{"formula": "La₃NiAg", "sg": "C2/m", "xc": "r²SCAN", "La 5d projected DOS at the Fermi level (states/eV per La atom)": 0.92, "La 4f projected DOS at the Fermi level (states/eV per La atom)": 0.089, "Ni 3d projected DOS at the Fermi level (states/eV per Ni atom)": 0.27, "Ag 4d projected DOS at the Fermi level (states/eV per Ag atom)": 0.040}
{"formula": "Ti₆C₃N₂", "sg": "C2/m", "xc": "r²SCAN", "highest lattice vibrational frequency [1/cm]": 744, "average phonon frequency [1/cm]": 426, "ΘD from the first moment of the phonon DOS [K]": 817, "widest gap in the phonon density of states [1/cm]": 71, "zero-point energy [meV atom⁻¹]": 79.2, "mass-specific isochoric heat capacity at 298 K [J/(g K)]": 0.550}
{"formula": "RhPtAl2", "sg": "Cmmm", "case": "on the lattice of RhNiAl2", "xc": "GGA-PBEsol", "average nearest-neighbor distance [Å]": 2.537, "mean distance between the platinum site and the 8 closest atoms [Å]": 2.537}
{"formula": "Rb₂TiPoS₂", "sg": "Cmcm", "xc": "r2SCAN+rVV10 shifted to the HSE06 gap", "long-wavelength refractive index": 2.50, "optical permittivity ε_opt": 6.26, "optical constant n at 589 nm": 3.69, "birefringence Δn at long wavelengths": 0.359, "optical birefringence at 589 nm": 2.202, "direct-transition absorption onset at α = 1 × 10⁴ cm⁻¹ [eV]": 1.94}
{"formula": "LaSc₂MgPd₄", "sg": "R3̄m", "xc": "r²SCAN", "G [GPa]": 26.5, "Young's modulus (Y) [GPa]": 71.6, "Poisson's ratio": 0.35, "crystallographic density Dx [g/cc]": 7.11, "bulk modulus of elasticity [GPa]": 75.1, "universal anisotropy factor AU": 0.72}
{"formula": "AgMn₂Se₄", "sg": "P2/m", "xc": "HSE", "calculated Eg (one spin channel) [eV]": 1.96}
{"formula": "cubic CuI(110)/tetragonal AlInAs₂(100) [zincblende (110)] interface", "xc": "r2SCAN+rVV10 with HSE06 band edges", "remark": "not checked against measurements", "valence band offset ΔEv (positive if lower in AlInAs₂) [eV]": -0.31, "conduction band offset ΔEc (positive if lower in AlInAs₂) [eV]": 0.84}
{"formula": "AgZn₃Ga₁₂", "sg": "C2/m", "xc": "r²SCAN", "Vzz(Ag) [×10²¹ V/m²]": -3.96, "quadrupole asymmetry parameter for silver": 0.53}
{"formula": "Co₂Si", "sg": "Pnma", "case": "Si-site Au, 1 in every 8 substituted", "xc": "HSE", "remark": "doubtful: it includes the strain energy of another functional's geometry", "ΔE_sub [eV]": 1.64}
{"formula": "tetragonal ZnSnAs₂(100)/zinc-blende BeTe(100) interface, coincidence cell 2", "xc": "r2SCAN+rVV10 with dielectric-dependent hybrid r2SCAN band edges", "remark": "not checked against measurements", "valence band offset ΔEv (positive if lower in BeTe) [eV]": 0.85, "conduction band offset ΔEc (positive if lower in BeTe) [eV]": -1.25}
{"formula": "rhombohedral MgAl₂Se₄(0001)/cubic GaAs(111)B interface", "xc": "r2SCAN+rVV10 with HSE06 band edges", "valence band offset ΔEv (positive if lower in GaAs) [eV]": -1.63, "conduction band offset ΔEc (positive if lower in GaAs) [eV]": -0.978}
{"formula": "AgMgIrF₆", "sg": "P3̄1c", "case": "at T = 600 K", "xc": "r²SCAN", "κ_lat (a axis) [W m⁻¹ K⁻¹]": 1.4, "lattice thermal conductivity κl in the b direction [W m⁻¹ K⁻¹]": 1.4, "lattice part of the thermal conductivity along c [W m⁻¹ K⁻¹]": 0.57}